DFT results

Calculations on C₈H₂₄Ge₄MnN₂S₁₀ [#82] with r²SCAN+rVV10 yield an average electron effective mass of 4.40 m_e. Calculations on Cu₂CoAlO₄ (copper cobalt aluminum oxide) [#164] with PBEsol yield an average electron effective mass of 1.26 m_e. Calculations on ordered Mg₀.₂₅Hg₀.₂₅Cd₀.₅Te [#8] with LDA yield an average electron effective mass of 0.06 m_e. With HSE06+D3(BJ), we obtain for C₅H₁₃N₃O₃ [#2] ((001) plane strained biaxially by -1%) (remark: doubtful) an average electron effective mass of 5.83 m_e. Calculations on SrYCuTe₃ (strontium yttrium copper telluride) [#63] with r²SCAN+rVV10 yield an average electron effective mass of 0.55 m_e. With r²SCAN, we obtain for Cd₇S₆Se [#160] an average electron effective mass of 0.14 m_e. Calculations on Cs₂NiCl₅ (cesium nickel chloride) [#123] with r²SCAN+rVV10 (remark: doubtful) yield an average electron effective mass of 2.62 m_e. With r²SCAN+U+rVV10, we obtain for BaCaMn2Cl8 [P-3] an average electron effective mass of 2.00 m_e. With PBEsol, we obtain for ordered Cs₀.₅Rb₀.₅CaAs [#99] an average electron effective mass of 0.22 m_e. Calculations on BaSn₂O₃ (barium tin oxide) [#29] with r²SCAN+rVV10 yield an average electron effective mass of 0.77 m_e. Calculations on C14H12O8S4 [P-1] with r²SCAN yield an average electron effective mass of 3.07 m_e. With TM, we obtain for ordered In₀.₅Ga₀.₅S₀.₅Te₀.₅ [#160] an average electron effective mass of 0.14 m_e. With r²SCAN+rVV10, we obtain for TlGa₃Cl₈ (thallium gallium chloride) [#12] an average electron effective mass of 1.40 m_e. With r²SCAN, we obtain for RbHIF₇ [#2] an average electron effective mass of 7.50 m_e. With r²SCAN, we obtain for Rb2P3N3 [Fmmm] an average electron effective mass of 0.34 m_e. With r²SCAN+rVV10, we obtain for K₂CdBrCl₃ [#71] an average electron effective mass of 0.51 m_e.